Computed values

r2SCAN+rVV10 predicts that La6Bi3Sb2Se (space group C2/m) has a DOS(E_F) of 0.23 per eV per atom. r2SCAN meta-GGA predicts that VCr2B2 (space group P4/mbm) has a DOS(E_F) of 0.58 per eV per atom. r2SCAN meta-GGA gives CaInSn (space group P63/mmc) a DOS(E_F) of 0.11 per eV per atom. r2SCAN meta-GGA predicts that Pd8CuAs2 (space group Cm) has a DOS(E_F) of 0.44 per eV per atom.